Simulation summary

amorphous Ge25In13Se62 / r²SCAN with HSE06's shift (remark: a learned potential made the glass) / refractive index (1550 nm) 2.735
Ta3B2 (P4/mbm), (201) facet / RPBE / ΔE_C (RPBE) 1.27 eV